Q: What does DFT-PBEsol give for MgSnP2O8 in C2/m (-1% biaxial strain in the (100) plane)?
A: The lowest q = 0 optical phonon frequency ν_opt (minus sign if imaginary) is 149.8 cm⁻¹, the direction-averaged optical dielectric constant is 3.110 and the long-wavelength refractive index n∞ averaged over polarisation directions is 1.764.